First-principles data

formula  symmetry  method  Δn  n  lab value
BeLuRbF6  No. 11  HSE06, of the electrons alone, at long wavelengths  0.016  1.449  -
chalcopyrite InAgS2  -  r2SCANh, of the electrons alone, at long wavelengths  0.013  2.444  refractive index = 2.5 (chalcopyrite)
AlMgLiP2  No. 82  r2SCAN, of the electrons alone, at long wavelengths  0.010  2.609  -